Calculated properties

At the DFT (r2SCAN) level, RhYH<sub>6</sub> (space group R-3m, #166) shows an in-plane (ab) electron effective mass of 0.54 m0 and an electron effective mass m<sub>e</sub>* along the c direction of 0.56 m0. At the r²SCAN+rVV10 level, C<sub>10</sub>H<sub>16</sub>O<sub>3</sub> (space group P2<sub>1</sub>, #4) shows a m<sub>e</sub>* along b of 7.8 m0 and an effective mass of electrons normal to the (100) plane of 21 m0. According to r²SCAN+U, AgCrF6 (space group P-1) has an electron effective mass along a direction 6° from [10−1] of 2.8 m0, an electron effective mass at 22° from the normal to the ac plane of 8.2 m0 and an effective electron mass m*<sub>e</sub> (∥ [1−11]) of 24 m0. According to r²SCAN+rVV10, Tl5BiS4 (space group C2/m) has an electron eff. mass (16° off the (100) normal) of 0.21 m0, a m<sub>e</sub>* along b of 0.30 m0 and an electron m* at 16° relative to the c axis of 0.49 m0. According to r²SCAN+rVV10, GdTlPo2 (space group R-3m) has an in-plane (ab) electron effective mass of 0.74 m0 and an electron effective mass m<sub>e</sub>* along the c direction of 5.7 m0. According to DFT (r2SCAN), CaSbF<sub>5</sub> (space group C2/c, #15) has an electron effective mass m<sub>e</sub>* along the c direction of 1.6 m0 and a m<sub>e</sub>* along b of 2.3 m0. According to r²SCAN+rVV10, Cu<sub>2</sub>BaTe<sub>2</sub> (space group Pnma, #62) has a m<sub>e</sub>* along b of 0.24 m0, an electron effective mass m<sub>e</sub>* along the a direction of 0.86 m0 and an electron effective mass m<sub>e</sub>* along the c direction of 2.5 m0. At the r²SCAN+rVV10 level, ZnGeSe<sub>2</sub> (space group R3m, #160) shows an in-plane (ab) electron effective mass of 0.34 m0 and an electron effective mass m<sub>e</sub>* along the c direction of 0.24 m0. According to DFT (r2SCAN), CrKH<sub>4</sub> (space group P-1, #2) has an electron effective mass in a direction tilted 10 degrees from the a axis of 2.1 m0, an electron effective mass along a direction 10° from [01−1] of 5.3 m0 and an electron effective mass along a direction 20° from [011] of 14 m0. According to r²SCAN+rVV10, C<sub>12</sub>H<sub>12</sub>N<sub>2</sub>O<sub>5</sub> (space group P-1, #2) has an electron effective mass m<sub>e</sub>* along the a direction of 3.2 m0, an electron effective mass along a direction 10° from [01−1] of 21 m0 and an electron effective mass along a direction 17° from [1−1−1] of 35 m0. According to r²SCAN+rVV10, Sn<sub>2</sub>Bi<sub>2</sub>Te<sub>2</sub>S<sub>3</sub> (space group P-3m1, #164) has an in-plane (ab) electron effective mass of 0.14 m0 and an electron effective mass m<sub>e</sub>* along the c direction of 0.16 m0. According to DFT (r2SCAN), ZrTeO5 (space group C2/c) has an effective mass of electrons normal to the (100) plane of 0.32 m0, a m<sub>e</sub>* along b of 0.60 m0 and an electron effective mass m<sub>e</sub>* along the c direction of 1.1 m0. According to DFT (r2SCAN), hexagonal perovskite Ta<sub>4</sub>Ba<sub>5</sub>O<sub>15</sub> has an in-plane (ab) electron effective mass of 0.93 m0 and an electron effective mass m<sub>e</sub>* along the c direction of 25 m0. At the DFT (r2SCAN) level, ScAgSe<sub>2</sub> (space group P-3m1, #164) shows an in-plane (ab) electron effective mass of 0.56 m0 and an electron effective mass m<sub>e</sub>* along the c direction of 1.0 m0. At the r²SCAN+rVV10 level, C<sub>8</sub>H<sub>12</sub>N<sub>2</sub>S<sub>4</sub> (space group P2<sub>1</sub>/c, #14) shows a m<sub>e</sub>* along b of 2.0 m0, an electron effective mass along a direction 6° from [10−1] of 3.1 m0 and an electron eff. mass (22° off the (100) normal) of 6.0 m0. At the DFT (r2SCAN) level, ScAlCr<sub>2</sub>S<sub>6</sub> (space group R3, #146) shows an in-plane (ab) electron effective mass of 0.95 m0 and an electron effective mass m<sub>e</sub>* along the c direction of 1.2 m0. According to r²SCAN+rVV10, PuLi<sub>2</sub>CsBr<sub>6</sub> (space group R3, #146) has an electron effective mass m<sub>e</sub>* along the c direction of 38 m0. At the DFT (r2SCAN) level, SnSbO2Br (space group Cmcm) shows an electron effective mass m<sub>e</sub>* along the c direction of 0.27 m0, an electron effective mass m<sub>e</sub>* along the a direction of 0.31 m0 and a m<sub>e</sub>* along b of 0.60 m0. According to r²SCAN+rVV10, PuK<sub>2</sub>Cl<sub>5</sub> (space group Pnma, #62) has a m<sub>e</sub>* along b of 2.6 m0. According to DFT (r2SCAN), TcLi<sub>2</sub>NaO<sub>4</sub> (space group I-42m, #121) has an in-plane (ab) electron effective mass of 6.9 m0 and an electron effective mass m<sub>e</sub>* along the c direction of 17 m0. At the r²SCAN+rVV10 level, Sr<sub>2</sub>Ba<sub>2</sub>Sb<sub>2</sub>S (space group I4/mmm, #139) shows an in-plane (ab) electron effective mass of 0.23 m0 and an electron effective mass m<sub>e</sub>* along the c direction of 1.1 m0. At the r²SCAN+rVV10 level, Y<sub>2</sub>SiAt<sub>2</sub> (space group R-3m, #166) shows an in-plane (ab) electron effective mass of 0.25 m0 and an electron effective mass m<sub>e</sub>* along the c direction of 5.9 m0. At the DFT (r2SCAN) level, AgLaCaS<sub>3</sub> (space group Pnma, #62) shows a m<sub>e</sub>* along b of 0.90 m0, an electron effective mass m<sub>e</sub>* along the c direction of 3.0 m0 and an electron effective mass m<sub>e</sub>* along the a direction of 4.0 m0. According to DFT (r2SCAN), AlPdKF<sub>6</sub> (space group P312, #149) has an in-plane (ab) electron effective mass of 34 m0. According to r²SCAN+U+rVV10, Mn(H<sub>2</sub>PO<sub>4</sub>)<sub>2</sub>·4H<sub>2</sub>O (space group P-1, #2) has an electron effective mass along a direction 13° from [1−1−1] of 0.51 m0 and a m<sub>e</sub>* perpendicular to that axis of 0.50 m0. According to r²SCAN+rVV10, C<sub>14</sub>H<sub>14</sub>MnN<sub>10</sub> (space group P2<sub>1</sub>/c, #14) has a m<sub>e</sub>* along b of 2.2 m0, an electron effective mass at 4° from the normal to the ab plane of 2.6 m0 and an electron effective mass in a direction tilted 4 degrees from the a axis of 8.1 m0. At the r²SCAN+U+rVV10 level, CrNiRbCl<sub>6</sub> (space group P312, #149) shows an in-plane (ab) electron effective mass of 18 m0 and an electron effective mass m<sub>e</sub>* along the c direction of 14 m0. According to r²SCAN+rVV10, Rb2LaPmSe4 (space group P2/m) has an electron effective mass in a direction tilted 10 degrees from the a axis of 0.57 m0, a m<sub>e</sub>* along b of 0.58 m0 and an electron effective mass at 10° from the normal to the ab plane of 0.76 m0. According to DFT (r2SCAN), Bi<sub>3</sub>Ag<sub>2</sub>NaS<sub>6</sub> (space group C2/m, #12) has an electron effective mass along a direction 20° from [10−1] of 1.9 m0 and a m<sub>e</sub>* perpendicular to that axis of 0.19 m0. At the DFT (r2SCAN) level, PaTlLiS<sub>3</sub> (space group Cmcm, #63) shows an electron effective mass m<sub>e</sub>* along the a direction of 5.3 m0, a m<sub>e</sub>* along b of 5.5 m0 and an electron effective mass m<sub>e</sub>* along the c direction of 7.7 m0. At the DFT (r2SCAN) level, Nb<sub>2</sub>Ba<sub>4</sub>O<sub>9</sub> (space group P6<sub>3</sub>/m, #176) shows an in-plane (ab) electron effective mass of 1.2 m0 and an electron effective mass m<sub>e</sub>* along the c direction of 1.2 m0. At the r²SCAN+U+rVV10 level, VRb<sub>2</sub>IBr<sub>5</sub> (space group Imm2, #44) shows an electron effective mass m<sub>e</sub>* along the a direction of 0.87 m0, a m<sub>e</sub>* along b of 2.3 m0 and an electron effective mass m<sub>e</sub>* along the c direction of 4.3 m0.